| Compound | Space group | Case | Method | Remark | Result |
|---|---|---|---|---|---|
| ZnSc2O4 | Fd-3m | - | r2SCAN meta-GGA | - | atomic volume 11.9 Å^3/atom |
| Zr6RhZn5 | Immm | - | r2SCAN meta-GGA | - | ħω_p (intraband, unscreened) 2.10 eV; smallest principal value of unscreened ħω_p 1.89 eV; first (lowest) plasmon energy 15.01 eV; opaque-surface solar absorptance α_sol 43 %; T_lum (film thickness 10 nm) 21 %; bandwidth of hyperbolic dispersion 0.00 eV |
| SrHfO3 | Pnma | at 600 K | r2SCAN meta-GGA | - | frequency at which the normalised accumulated lattice thermal conductivity reaches 50% 72 1/cm; frequency at which the normalised accumulated lattice thermal conductivity reaches 90% 347 1/cm |
| Si2Ge3C | Imm2 | at 5 GPa | DFT (PBEsol) | - | softest optical mode frequency at q = 0 (negative if unstable) 77.41 1/cm |
| fcc Rh(110)/TiO2(101) [I4_1/amd] stack, coincidence cell 2 | - | - | r²SCAN+rVV10 | - | shortest interatomic distance across the interface 2.01 Å; interface dipole Δ -0.563 eV |
| ScTiTaO6 | P42nm | - | r2SCAN meta-GGA | signs depend on the cell's orientation | nonlinear optical coefficient d31 -2.99 pm/V; nonlinear optical coefficient d33 1.79 pm/V |
| Sc4GeS3 | I4/mmm | - | r²SCAN with the coupling to phonons | - | electronic heat capacity coefficient calculated with r2SCAN, after any correction for spin-orbit interaction 9.09 mJ/(mol K²) |
| PtSi | P4/nmm | (110)-oriented surface, PtSi-terminated, with PtSi beneath | r2SCAN meta-GGA | - | outward displacement of the outermost Pt atoms relative to the slab centre 0.03 Å; outward displacement of the outermost Si atoms relative to the slab centre 0.01 Å |